Simulation summary

ScGa₂Ge [P4/mmm] by r2SCAN → electrons per atom (filled shells, Sc 3d) 2.1, band centre from the Fermi level (filled shells, Sc 3d) -2.58 eV, electrons per atom (filled shells, Ga 4s) 1.2, band centre from the Fermi level (filled shells, Ga 4s) -6.33 eV, electrons per atom (filled shells, Ga 4p) 2.0, band centre from the Fermi level (filled shells, Ga 4p) -4.15 eV
MnPd₁₄Sb [P4/mmm] by r2SCAN → electrons per atom (filled shells, Sb 5p) 3.0, band centre from the Fermi level (filled shells, Sb 5p) -5.00 eV
LaPtCu2 [R3m] by r2SCAN → electrons per atom (filled shells, Cu 3d) 9.7, band centre from the Fermi level (filled shells, Cu 3d) -2.90 eV
VSi₂O₆ [C2/c] by r²SCAN+U → electrons per atom (filled shells, V 3d) 2.9, band centre from the valence band top (filled shells, V 3d) -3.80 eV, electrons per atom (filled shells, Si 3p) 0.9, band centre from the valence band top (filled shells, Si 3p) -5.94 eV, electrons per atom (filled shells, O 2p) 5.1, band centre from the valence band top (filled shells, O 2p) -4.17 eV